First-principles data

DFT (r2SCAN) run on ErScNi (Pmc21) finished: shear modulus = 23 GPa, Young's modulus = 63 GPa
DFT (r2SCAN) run on tetragonal BaPtZn2Sn (#107) finished: shear modulus = 23.0 GPa, Young's modulus = 62.1 GPa, Poisson ratio = 0.35, density = 8.32 g/cm³, hydrostatic bulk modulus = 67.7 GPa, universal anisotropy index = 0.98
r2SCAN+rVV10 run on orthorhombic C4H7ClN2Na2O4S (#74) finished: shear modulus = 12.1 GPa, Young's modulus = 31.6 GPa, Poisson ratio = 0.31, density = 1.85 g/cm³, hydrostatic bulk modulus = 24.7 GPa, universal anisotropy index = 2.7
DFT (r2SCAN) run on YFeAl (Imma) finished: shear modulus = 54 GPa, Young's modulus = 134 GPa
DFT (r2SCAN) run on tetragonal Rh5Pd (#123) finished: shear modulus = 133 GPa, Young's modulus = 341 GPa, Poisson ratio = 0.28, density = 12.3 g/cm³, hydrostatic bulk modulus = 262 GPa, universal anisotropy index = 0.27
DFT (r2SCAN) run on orthorhombic Ba4Mn3O10 (#64) finished: shear modulus = 57 GPa, Young's modulus = 146 GPa
r2SCAN+U+rVV10 run on monoclinic FrTiCl3 (#12) finished: shear modulus = 9.7 GPa, Young's modulus = 25.0 GPa, Poisson ratio = 0.29, density = 4.34 g/cm³, hydrostatic bulk modulus = 19.7 GPa, universal anisotropy index = 1.2
DFT (r2SCAN) run on monoclinic La3Ga4Ge4 (#10) finished: shear modulus = 50.9 GPa, Young's modulus = 122 GPa, Poisson ratio = 0.20, density = 6.34 g/cm³, hydrostatic bulk modulus = 67.7 GPa, universal anisotropy index = 0.27